First-principles data

compound; space group; theory; computed smallest direct band-gap energy Eg,dir [eV]; quasiparticle renormalization factor Z at the VBM; QP renormalization factor Z_CBM; measured
rutile MgF2; P42/mnm; GW (G0W0@r2SCAN); 12.57; 0.83; 0.90; band gap = 12.0 eV